Calculated properties

Within Boltzmann equation in r2SCAN, rhombohedral Ti₅Al₂CN₂ (#160) (temperature: 300) is found to have a mean width of the phonons, as a share of their frequency, at 300 K by the Boltzmann equation in r2SCAN of 0.40 % and a share of the lattice thermal conductivity that is tunnelling between modes at 300 K by the Boltzmann equation in r2SCAN of 0.36 %.
Within Boltzmann equation in r2SCAN, scheelite-type rubidium perrhenate is found to have a mean width of the phonons, as a share of their frequency, at 300 K by the Boltzmann equation in r2SCAN of 10.98 %.
AgCuHgGeSe4 (I-4) (temperature: 300) was studied in Boltzmann equation in r2SCAN+rVV10, where its mean width of the phonons, as a share of their frequency, at 300 K by the Boltzmann equation in r2SCAN equals 6.90 % and its share of the lattice thermal conductivity that is tunnelling between modes at 300 K by the Boltzmann equation in r2SCAN equals 28.00 %.
Within Boltzmann equation in r2SCAN, cubic ThFe₄Sb₁₂ (#204) (temperature: 300) is found to have a mean width of the phonons, as a share of their frequency, at 300 K by the Boltzmann equation in r2SCAN of 1.06 %.